Calculated properties

SOGGA predicts that Cd₂Hg₂Zn₃Te₇ (R3m) has a unit-cell volume (hexagonal axes, 42 atoms) of 1309 Å³.